Compound & Space group & System & Theory & Remark & Result & expt. \\
\hline
double-layer WCu$_2$Se$_4$ & - & - & r2SCAN+rVV10 & - & normal traction–separation stiffness 54.7 GPa/nm; interlayer shear stiffness 23.0 GPa/nm; interlayer distance between facing atomic planes 2.60 Å & - \\
Ga5AlN4Sb2 & Pmm2 & - & HSE06 hybrid DFT & - & min. optical phonon freq. at Γ (imag. as negative) -352.4 1/cm & - \\
C7H11N3O4 & P21 & - & r2SCAN+rVV10 & - & cell volume per atom 9 Å³ per atom & - \\
6H-zinc monosulfide & P6$_3$mc & (10$\bar{1}$0) face, outermost layer ZnS, subsurface ZnS, from the bulk band edges & HSE06 hybrid DFT & - & surface IP 7.1 eV & ZnS (phase not stated): surface ionisation energy = 7.5 eV (photothreshold) \\
a-Ti$_{47}$Nb$_{22}$N$_{31}$ & - & - & r2SCAN meta-GGA & a learned potential made the glass & gravimetric density 5.853 g/cm3; CN_avg 10.59; bond length (mean) 2.672 Å; ΔE$_f$ -0.918 eV/atom & - \\
rhombohedral TlCd(NO$_2$)$_3$ & R3 & vacancy on the Cd sublattice, reservoirs: phases into which the host would decompose & r2SCAN with HSE06 band edges & further charges may be stable & defect formation energy at mid-gap 1.55 eV & - \\
tetragonal La$_2$Pd$_4$GaSb$_3$ & P$\bar{4}$m2 & - & r2SCAN meta-GGA & metallic, and in good metals electrons carry most of the heat & v$_l$ 4.09 km s⁻¹; shear sound velocity 1.88 km s⁻¹; average elastic wave velocity v$_m$ 2.12 km s⁻¹; Debye temperature θ$_D$ 225 K; minimum lattice contribution to the thermal conductivity 0.56 W/(m·K) & - \\
BiCrO3 & R3m & - & r2SCAN+U & - & first-neighbor distance r(Cr–O) 1.95 Å; first-neighbor distance r(Bi–O) 2.23 Å & - \\
a-(ZrO$_2$)$_{0.69}$(SiO$_2$)$_{0.26}$(HfO$_2$)$_{0.05}$ & - & - & r2SCAN+rVV10 & a learned potential made the glass & optical relative permittivity ε$_{opt}$ 3.98; ε$_s$ 17.1 & - \\
Ni3Fe2Co & Cm & - & GGA-PBEsol & - & volumetric mass density 8.989 g/cm3; mean nearest-neighbour distance 2.431 Å; cell parameter a 7.882 Å; b lattice parameter 3.519 Å; unit cell dimension c 4.904 Å; interaxial angle β in the conventional cell 109.7 deg & - \\
trigonal CsYHgF$_6$ & P312 & - & GGA-PBEsol & - & min. optical phonon freq. at Γ (imag. as negative) 50.61 1/cm; mean high-frequency relative permittivity 2.207; n$_∞$ (orientational average) 1.486; extraordinary minus ordinary refractive index -0.085 & - \\
rhombohedral Ba$_4$CoOs$_2$O$_{12}$ & R$\bar{3}$m & - & r2SCAN meta-GGA & - & average Co spin magnetic moment within the atomic sphere 2.65 μB & - \\